Simulation summary

| Crystal | Symmetry | Method | Unit cell volume [Å³] | Number of formula units Z |
|---|---|---|---|---|
| TiSnSe$_{4}$ | P$\bar{3}$m1 | rev-vdW-DF2 | 147.4 | 1 |